chalcopyrite ZnSiAs₂ by r²SCAN => volume per atom 21.4 Å³ per atom